Compound  Space group  Theory  Bulk modulus [GPa]
MnSb3(PO4)6  P1  r2SCAN+U  72
BaSr3Ag4  Pm  r2SCAN  29
Sm3CuGeS7  P63  r2SCAN  71
Y3Ag3Al8  Immm  r2SCAN  88
InGeTe  R-3m  r2SCAN+rVV10  29
Ti2PtSi2  P4/mbm  r2SCAN  182
Ti2TaCu6  P6/mmm  PBEsol  169
Ba2PdPtBi4  Amm2  r2SCAN+rVV10  57
CaYFe2O6  Pmn21  r2SCAN+U  168
calcium cyanamide (CaCN2)  R-3m  r2SCAN  75
GeSi11  P3m1  PBEsol  92
SrZrGeO5  C2/c  r2SCAN  107